Crystal & Space group & Method & Remark & Result \\
\hline
hexagonal ErAgGe & P$\bar{6}$2m & r²SCAN + SOC & The undoped crystal's own electrons and holes change the coefficient by 10 μV/K or more up to 10²⁰ per cm³ at 300 K, up to 10²¹ at 600 K and up to 10²¹ at 900 K, and the second set's often at heavier doping and lower temperature too. Those values, of which some even have their sign reversed, hang on the overlap, and on giving electrons and holes the same relaxation time. r2SCAN can close a real gap. In the DFT code and without spin-orbit coupling, HSE06 gives these bands no gap & intrinsic σ/τ along the a axis at 300 K 16 ×10¹⁸ per Ω m s; intrinsic σ/τ along the a axis at 600 K 19 ×10¹⁸ per Ω m s; intrinsic σ/τ along the a axis at 900 K 23 ×10¹⁸ per Ω m s; undoped electrical conductivity over relaxation time along the c axis at 300 K 77 ×10¹⁸ per Ω m s; undoped electrical conductivity over relaxation time along the c axis at 600 K 82 ×10¹⁸ per Ω m s; undoped electrical conductivity over relaxation time along the c axis at 900 K 89 ×10¹⁸ per Ω m s \\
rhombohedral CdAl$_4$Sb$_4$S & R3m & HSE06 + SOC & - & intrinsic σ/τ along the a axis at 600 K 4e-05 ×10¹⁸ per Ω m s; intrinsic σ/τ along the a axis at 900 K 0.0028 ×10¹⁸ per Ω m s; undoped electrical conductivity over relaxation time along the c axis at 600 K 2.9e-05 ×10¹⁸ per Ω m s; undoped electrical conductivity over relaxation time along the c axis at 900 K 0.0019 ×10¹⁸ per Ω m s \\
tetragonal Cu$_2$ZnGeTe$_4$ & I$\bar{4}$2m & HSE06 + SOC & - & intrinsic σ/τ at 300 K 0.022 ×10¹⁸ per Ω m s; intrinsic σ/τ at 600 K 0.47 ×10¹⁸ per Ω m s; intrinsic σ/τ at 900 K 1.7 ×10¹⁸ per Ω m s \\
orthorhombic ScSnSe$_3$ & Cmc2$_1$ & r²SCAN + SOC & The undoped crystal's own electrons and holes change the coefficient by 10 μV/K or more up to 10²¹ per cm³ at 300 K, up to 10²¹ at 600 K and up to 10²¹ at 900 K, and the second set's often at heavier doping and lower temperature too. Those values, of which some even have their sign reversed, hang on the overlap, and on giving electrons and holes the same relaxation time. r2SCAN can close a real gap. HSE06 gives these bands no gap & undoped electrical conductivity over relaxation time along the c axis at 300 K 250 ×10¹⁸ per Ω m s; undoped electrical conductivity over relaxation time along the c axis at 600 K 250 ×10¹⁸ per Ω m s; undoped electrical conductivity over relaxation time along the c axis at 900 K 250 ×10¹⁸ per Ω m s \\
trigonal Hg$_2$ZnS$_3$ & P3m1 & r²SCAN + SOC & The undoped crystal's own electrons and holes change the coefficient by 10 μV/K or more up to 10¹⁹ per cm³ at 600 K and up to 10¹⁹ at 900 K, and the second set's often at heavier doping and lower temperature too. Those values, of which some even have their sign reversed, hang on the gap, and on giving electrons and holes the same relaxation time. r2SCAN usually makes a gap too narrow. HSE06 gives these bands a gap of 0.97 eV & intrinsic σ/τ along the a axis at 300 K 0.0021 ×10¹⁸ per Ω m s; intrinsic σ/τ along the a axis at 600 K 0.16 ×10¹⁸ per Ω m s; intrinsic σ/τ along the a axis at 900 K 0.78 ×10¹⁸ per Ω m s; undoped electrical conductivity over relaxation time along the c axis at 300 K 0.0016 ×10¹⁸ per Ω m s; undoped electrical conductivity over relaxation time along the c axis at 600 K 0.13 ×10¹⁸ per Ω m s; undoped electrical conductivity over relaxation time along the c axis at 900 K 0.64 ×10¹⁸ per Ω m s \\
HoH3 & P-3c1 & DFT-HSE06 & - & intrinsic σ/τ along the a axis at 300 K 0.025 ×10¹⁸ per Ω m s; intrinsic σ/τ along the a axis at 600 K 0.39 ×10¹⁸ per Ω m s; intrinsic σ/τ along the a axis at 900 K 1.2 ×10¹⁸ per Ω m s; undoped electrical conductivity over relaxation time along the c axis at 300 K 0.026 ×10¹⁸ per Ω m s; undoped electrical conductivity over relaxation time along the c axis at 600 K 0.40 ×10¹⁸ per Ω m s; undoped electrical conductivity over relaxation time along the c axis at 900 K 1.2 ×10¹⁸ per Ω m s \\
trigonal Cd$_3$Te$_2$S & P3m1 & HSE06 + SOC & - & intrinsic σ/τ at 600 K 0.0030 ×10¹⁸ per Ω m s; intrinsic σ/τ at 900 K 0.049 ×10¹⁸ per Ω m s \\
monoclinic Cu$_2$ZrTe$_2$Se & C2/m & r²SCAN + SOC & The undoped crystal's own electrons and holes change the coefficient by 10 μV/K or more up to 10¹⁸ per cm³ at 300 K, up to 10¹⁹ at 600 K and up to 10²⁰ at 900 K, and the second set's often at heavier doping and lower temperature too. Those values hang on the gap, and on giving electrons and holes the same relaxation time. r2SCAN usually makes a gap too narrow. HSE06 gives these bands a gap of 0.60 eV & intrinsic σ/τ at 300 K 0.019 ×10¹⁸ per Ω m s; intrinsic σ/τ at 600 K 0.51 ×10¹⁸ per Ω m s; intrinsic σ/τ at 900 K 1.8 ×10¹⁸ per Ω m s \\
chalcopyrite AGSe & I$\bar{4}$2d & r²SCAN + SOC & The undoped crystal's own electrons and holes change the coefficient by 10 μV/K or more up to 10¹⁸ per cm³ at 900 K, and the second set's often at heavier doping and lower temperature too. Those values hang on the gap, and on giving electrons and holes the same relaxation time. r2SCAN usually makes a gap too narrow. HSE06 gives these bands a gap of 1.37 eV & intrinsic σ/τ along the a axis at 600 K 0.0014 ×10¹⁸ per Ω m s; intrinsic σ/τ along the a axis at 900 K 0.040 ×10¹⁸ per Ω m s; undoped electrical conductivity over relaxation time along the c axis at 600 K 0.0016 ×10¹⁸ per Ω m s; undoped electrical conductivity over relaxation time along the c axis at 900 K 0.044 ×10¹⁸ per Ω m s \\
tetragonal MgHg$_2$CdTe$_4$ & I$\bar{4}$2m & HSE06 + SOC & - & intrinsic σ/τ along the a axis at 600 K 0.00085 ×10¹⁸ per Ω m s; intrinsic σ/τ along the a axis at 900 K 0.024 ×10¹⁸ per Ω m s; undoped electrical conductivity over relaxation time along the c axis at 600 K 0.00078 ×10¹⁸ per Ω m s; undoped electrical conductivity over relaxation time along the c axis at 900 K 0.022 ×10¹⁸ per Ω m s \\
CuAu-ordered Ga2SbAs & P-4m2 & r²SCAN + SOC & The undoped crystal's own electrons and holes change the coefficient by 10 μV/K or more up to 10¹⁹ per cm³ at 600 K and up to 10¹⁹ at 900 K, and the second set's often at heavier doping and lower temperature too. Those values, of which some even have their sign reversed, hang on the gap, and on giving electrons and holes the same relaxation time. r2SCAN usually makes a gap too narrow. HSE06 gives these bands a gap of 0.47 eV & intrinsic σ/τ at 300 K 0.030 ×10¹⁸ per Ω m s; intrinsic σ/τ at 600 K 0.37 ×10¹⁸ per Ω m s; intrinsic σ/τ at 900 K 1.3 ×10¹⁸ per Ω m s \\
orthorhombic CaIrIn$_4$ & Pmma & HSE06 + SOC & - & intrinsic σ/τ at 300 K 260 ×10¹⁸ per Ω m s; intrinsic σ/τ at 600 K 260 ×10¹⁸ per Ω m s; intrinsic σ/τ at 900 K 250 ×10¹⁸ per Ω m s \\
orthorhombic CaGe$_3$S$_4$ & Cmcm & r²SCAN + SOC & The undoped crystal's own electrons and holes change the coefficient by 10 μV/K or more up to 10¹⁸ per cm³ at 900 K, and the second set's often at heavier doping and lower temperature too. Those values hang on the gap, and on giving electrons and holes the same relaxation time. r2SCAN usually makes a gap too narrow. HSE06 gives these bands a gap of 1.10 eV & intrinsic σ/τ at 600 K 0.0021 ×10¹⁸ per Ω m s; intrinsic σ/τ at 900 K 0.050 ×10¹⁸ per Ω m s \\
orthorhombic SrYAgTe$_2$S & Cmcm & r²SCAN + SOC & The undoped crystal's own electrons and holes change the coefficient by 10 μV/K or more up to 10¹⁸ per cm³ at 900 K, and the second set's often at heavier doping and lower temperature too. Those values hang on the gap, and on giving electrons and holes the same relaxation time. r2SCAN usually makes a gap too narrow. HSE06 gives these bands a gap of 1.39 eV & intrinsic σ/τ at 600 K 0.00012 ×10¹⁸ per Ω m s; intrinsic σ/τ at 900 K 0.0072 ×10¹⁸ per Ω m s \\
monoclinic AgHgSbSe$_2$ & P2$_1$/m & HSE06 + SOC & - & intrinsic σ/τ at 300 K 0.0036 ×10¹⁸ per Ω m s; intrinsic σ/τ at 600 K 0.32 ×10¹⁸ per Ω m s; intrinsic σ/τ at 900 K 1.8 ×10¹⁸ per Ω m s \\
triclinic Fe$_3$Al$_2$Si$_3$ & P$\bar{1}$ & r²SCAN + SOC & The undoped crystal's own electrons and holes change the coefficient by 10 μV/K or more up to 10¹⁹ per cm³ at 600 K and up to 10²⁰ at 900 K, and the second set's often at heavier doping and lower temperature too. Those values hang on the gap, and on giving electrons and holes the same relaxation time. HSE06 gives these bands a gap of 1.00 eV & intrinsic σ/τ at 300 K 0.0020 ×10¹⁸ per Ω m s; intrinsic σ/τ at 600 K 0.29 ×10¹⁸ per Ω m s; intrinsic σ/τ at 900 K 1.7 ×10¹⁸ per Ω m s \\
MgRuSn4 & I4/mcm & HSE06 + SOC & - & intrinsic σ/τ along the a axis at 300 K 61 ×10¹⁸ per Ω m s; intrinsic σ/τ along the a axis at 600 K 62 ×10¹⁸ per Ω m s; intrinsic σ/τ along the a axis at 900 K 64 ×10¹⁸ per Ω m s; undoped electrical conductivity over relaxation time along the c axis at 300 K 290 ×10¹⁸ per Ω m s; undoped electrical conductivity over relaxation time along the c axis at 600 K 330 ×10¹⁸ per Ω m s; undoped electrical conductivity over relaxation time along the c axis at 900 K 360 ×10¹⁸ per Ω m s \\
CaBi4O9 & P2/c & r²SCAN + SOC & The undoped crystal's own electrons and holes change the coefficient by 10 μV/K or more up to 10¹⁸ per cm³ at 900 K, and the second set's often at heavier doping and lower temperature too. Those values hang on the gap, and on giving electrons and holes the same relaxation time. r2SCAN usually makes a gap too narrow. HSE06 gives these bands a gap of 2.13 eV & intrinsic electrical conductivity in the most conductive direction divided by the relaxation time at 900 K 0.0026 ×10¹⁸ per Ω m s; electrical conductivity divided by relaxation time (undoped, second-best conducting axis, 900 K) 0.0011 ×10¹⁸ per Ω m s; undoped conductivity-to-relaxation-time ratio in the third most conductive principal direction at 900 K 0.00098 ×10¹⁸ per Ω m s \\
tetragonal HfGeTe & P4/nmm & r²SCAN + SOC & The undoped crystal's own electrons and holes change the coefficient by 10 μV/K or more up to 10²¹ per cm³ at 300 K, up to 10²¹ at 600 K and up to 10²¹ at 900 K, and the second set's often at heavier doping and lower temperature too. Those values, of which some even have their sign reversed, hang on the overlap, and on giving electrons and holes the same relaxation time. r2SCAN can close a real gap. HSE06 gives these bands no gap & intrinsic σ/τ along the a axis at 300 K 360 ×10¹⁸ per Ω m s; intrinsic σ/τ along the a axis at 600 K 360 ×10¹⁸ per Ω m s; intrinsic σ/τ along the a axis at 900 K 360 ×10¹⁸ per Ω m s; undoped electrical conductivity over relaxation time along the c axis at 300 K 19 ×10¹⁸ per Ω m s; undoped electrical conductivity over relaxation time along the c axis at 600 K 19 ×10¹⁸ per Ω m s; undoped electrical conductivity over relaxation time along the c axis at 900 K 19 ×10¹⁸ per Ω m s \\
orthorhombic ordered Sn$_{0.5}$Ge$_{0.5}$S & Pmc2$_1$ & HSE06 + SOC & - & intrinsic σ/τ at 600 K 2e-05 ×10¹⁸ per Ω m s; intrinsic σ/τ at 900 K 0.0026 ×10¹⁸ per Ω m s \\
tetragonal ordered Sn$_{0.8}$Ge$_{0.2}$Se & I4 & r²SCAN + SOC & The undoped crystal's own electrons and holes change the coefficient by 10 μV/K or more up to 10¹⁹ per cm³ at 600 K and up to 10²⁰ at 900 K, and the second set's often at heavier doping and lower temperature too. Those values hang on the gap, and on giving electrons and holes the same relaxation time. r2SCAN usually makes a gap too narrow. HSE06 gives these bands a gap of 0.34 eV & intrinsic σ/τ along the a axis at 300 K 0.033 ×10¹⁸ per Ω m s; intrinsic σ/τ along the a axis at 600 K 1.2 ×10¹⁸ per Ω m s; intrinsic σ/τ along the a axis at 900 K 4.9 ×10¹⁸ per Ω m s; undoped electrical conductivity over relaxation time along the c axis at 300 K 0.021 ×10¹⁸ per Ω m s; undoped electrical conductivity over relaxation time along the c axis at 600 K 0.73 ×10¹⁸ per Ω m s; undoped electrical conductivity over relaxation time along the c axis at 900 K 3.1 ×10¹⁸ per Ω m s \\
monoclinic Cd$_2$Zn$_2$TeSe$_3$ & C2 & HSE06 + SOC & - & intrinsic σ/τ at 900 K 0.00017 ×10¹⁸ per Ω m s \\
monoclinic Sr$_2$Ca$_3$P$_4$ & P2$_1$/c & r²SCAN + SOC & The undoped crystal's own electrons and holes change the coefficient by 10 μV/K or more up to 10¹⁹ per cm³ at 900 K, and the second set's often at heavier doping and lower temperature too. Those values hang on the gap, and on giving electrons and holes the same relaxation time. r2SCAN usually makes a gap too narrow. HSE06 gives these bands a gap of 1.53 eV & intrinsic σ/τ at 600 K 0.00051 ×10¹⁸ per Ω m s; intrinsic σ/τ at 900 K 0.030 ×10¹⁸ per Ω m s \\
monoclinic InAsS & P2$_1$/m & HSE06 + SOC & - & intrinsic σ/τ at 300 K 11 ×10¹⁸ per Ω m s; intrinsic σ/τ at 900 K 23 ×10¹⁸ per Ω m s \\
Ag2GeO3 & P212121 & HSE06 + SOC & - & intrinsic σ/τ along the a axis at 900 K 0.0033 ×10¹⁸ per Ω m s; b-axis electrical conductivity per relaxation time σ/τ of the undoped material at 900 K 0.0025 ×10¹⁸ per Ω m s; undoped electrical conductivity over relaxation time along the c axis at 900 K 0.0037 ×10¹⁸ per Ω m s \\
tetragonal thallium monoselenide & - & r²SCAN + SOC & The undoped crystal's own electrons and holes change the coefficient by 10 μV/K or more up to 10¹⁸ per cm³ at 300 K, up to 10¹⁹ at 600 K and up to 10²⁰ at 900 K, and the second set's often at heavier doping and lower temperature too. Those values, of which some even have their sign reversed, hang on the gap, and on giving electrons and holes the same relaxation time. r2SCAN usually makes a gap too narrow. HSE06 gives these bands a gap of 0.44 eV & intrinsic σ/τ at 300 K 0.14 ×10¹⁸ per Ω m s; intrinsic σ/τ at 600 K 1.3 ×10¹⁸ per Ω m s; intrinsic σ/τ at 900 K 3.4 ×10¹⁸ per Ω m s \\
Tm2CdGe2 & P4/mbm & r²SCAN + SOC & The undoped crystal's own electrons and holes change the coefficient by 10 μV/K or more up to 10²¹ per cm³ at 300 K, up to 10²¹ at 600 K and up to 10²¹ at 900 K, and the second set's often at heavier doping and lower temperature too. Those values, of which some even have their sign reversed, hang on the overlap, and on giving electrons and holes the same relaxation time. r2SCAN can close a real gap. In the DFT code and without spin-orbit coupling, HSE06 gives these bands no gap & intrinsic σ/τ along the a axis at 300 K 170 ×10¹⁸ per Ω m s; intrinsic σ/τ along the a axis at 600 K 170 ×10¹⁸ per Ω m s; intrinsic σ/τ along the a axis at 900 K 170 ×10¹⁸ per Ω m s; undoped electrical conductivity over relaxation time along the c axis at 300 K 250 ×10¹⁸ per Ω m s; undoped electrical conductivity over relaxation time along the c axis at 600 K 250 ×10¹⁸ per Ω m s; undoped electrical conductivity over relaxation time along the c axis at 900 K 240 ×10¹⁸ per Ω m s \\
tetragonal AgBiCr$_2$O$_8$ & I$\bar{4}$ & r²SCAN + SOC & The undoped crystal's own electrons and holes change the coefficient by 10 μV/K or more up to 10¹⁹ per cm³ at 900 K, and the second set's often at heavier doping and lower temperature too. Those values hang on the gap, and on giving electrons and holes the same relaxation time. r2SCAN usually makes a gap too narrow. HSE06 gives these bands a gap of 2.28 eV; The holes are so heavy that they may hop rather than move in bands, which the calculation assumes & intrinsic σ/τ at 900 K 0.0044 ×10¹⁸ per Ω m s \\
orthorhombic Hg$_2$GeO$_4$ & Fddd & r²SCAN + SOC & The undoped crystal's own electrons and holes change the coefficient by 10 μV/K or more up to 10¹⁸ per cm³ at 900 K, and the second set's often at heavier doping and lower temperature too. Those values hang on the gap, and on giving electrons and holes the same relaxation time. r2SCAN usually makes a gap too narrow. HSE06 gives these bands a gap of 2.47 eV & intrinsic σ/τ at 900 K 0.0012 ×10¹⁸ per Ω m s \\
tetragonal Ba$_4$SbPO & I4mm & HSE06 + SOC & - & intrinsic σ/τ along the a axis at 600 K 0.00012 ×10¹⁸ per Ω m s; intrinsic σ/τ along the a axis at 900 K 0.0071 ×10¹⁸ per Ω m s; undoped electrical conductivity over relaxation time along the c axis at 600 K 2.6e-05 ×10¹⁸ per Ω m s; undoped electrical conductivity over relaxation time along the c axis at 900 K 0.0014 ×10¹⁸ per Ω m s \\
CaAl2Si2-type BaMg$_2$As$_2$ & - & r²SCAN + SOC & - & intrinsic σ/τ along the a axis at 900 K 0.0036 ×10¹⁸ per Ω m s; undoped electrical conductivity over relaxation time along the c axis at 900 K 0.0013 ×10¹⁸ per Ω m s \\
LaP7 & P21/c & HSE06 + SOC & - & intrinsic σ/τ at 900 K 0.0019 ×10¹⁸ per Ω m s \\